Computed values

crystal	space group	method	result
TaPt	P4/mmm	MS2	DOS near E$_F$ (about ±0.2 eV) 0.553 states/eV per atom; average Fermi velocity 6.232 10⁵ m/s
C$_5$H$_{12}$Cl$_2$N$_4$OZn	#2	r2SCAN+rVV10	unsigned quadrupole coupling constant (QCC) of O 12.3 MHz; maximum oxygen nuclear quadrupole resonance (NQR) frequency 3.39 MHz
bismuth copper selenium oxide	#129	PBEsol	E$_{form}$ -0.69 eV per atom
AlCaF$_6$Fr	#74	r2SCAN shifted to the HSE06 gap	direct-transition absorption onset at α = 1 × 10⁴ cm⁻¹ 8.88 eV; calculated onset–gap separation (E$_{onset}$ − E$_{gap}$) 0.12 eV; direct-transition absorption onset at α = 10 × 10⁴ cm⁻¹ 9.85 eV; absorption coefficient at 589 nm from direct transitions 0.00 per μm; maximum theoretical PV efficiency for a 0.5-micrometer-thick absorber (direct absorption only) 0.0 %